Computed values

Crystal & Symmetry & Method & Result & lab value \\
\hline
Ba$_4$PdGa & C2/c & r2SCAN & magnetisation 0.035 T; spin polarisation at Fermi level 33 % & - \\
La$_8$Co$_2$Ag$_3$ & C2/m & r2SCAN & magnetisation 0.019 T; spin polarisation at Fermi level 8 % & - \\
SrV(PO$_4$)$_2$ & P$\bar{1}$ & r2SCAN+U & magnetisation 0.072 T & - \\
AgCuMnF$_6$ & P4$_2$nm & r2SCAN+U & magnetisation 0.30 T; spin polarisation at Fermi level 100 % & - \\
RbLiRhF$_6$ & P312 & r2SCAN & magnetisation 0.080 T & - \\
MgCr$_2$O$_2$(PO$_4$)$_2$ & P$\bar{1}$ & r2SCAN+U & magnetisation 0.29 T & - \\
Fe$_2$VO$_4$ (vanadium ferrite) & C2/m & r2SCAN+U & magnetisation 0.15 T & Fe2VO4 (spinel, Fd-3m): saturation moment per atom = 0.103 μB (4.2 K, at 11 kG, vibrating coil magnetometer) \\
Rb$_2$Li$_2$BaF$_7$ & I4/mmm & r2SCAN & magnetisation 0.066 T; spin polarisation at Fermi level -100 % & - \\
Ba$_3$Nb$_2$MoO$_9$ & P$\bar{3}$m1 & r2SCAN+U & magnetisation 0.11 T; spin polarisation at Fermi level -100 % & - \\
NbWCr$_4$ & F$\bar{4}$3m & r2SCAN & magnetisation 0.13 T; spin polarisation at Fermi level 9 % & - \\
MnV$_3$O$_8$ & Cm & r2SCAN+U & magnetisation 0.50 T; spin polarisation at Fermi level 100 % & - \\
PaPuMoO$_6$ & P$\bar{3}$1c & r2SCAN & magnetisation 0.63 T & - \\